Within r2SCAN, half-Heusler ScPdBi (F-43m, No. 216) is found to have a relative energy of the ZrBeSi-type structure of 273 meV/atom.